{"compound": "SSnZr₃", "space_group": "Pnma, No. 62", "method": "r²SCAN", "B0 [GPa]": 123}